Within r2SCAN+rVV10, W2Sn2SSe7 [P3m1] is found to have a unit cell volume of 271.9 Å³ and a number of formula units Z of 1.

CuZrI6 [C2] was studied in r2SCAN+U+rVV10, where its unit cell volume (16 atoms) equals 611.7 Å³.